DFT results

monoclinic barium gold nitride (Ba3AuN) (P2_1/m, No. 11) by r²SCAN+rVV10 => unit cell volume 362.8 Å³, number of atoms in the cell 10, volume per atom 36.28 Å³
monoclinic copper gold fluoride (CuAu2F12) (C2/c, No. 15) by r2SCAN => unit cell volume 768.6 Å³, number of formula units Z 4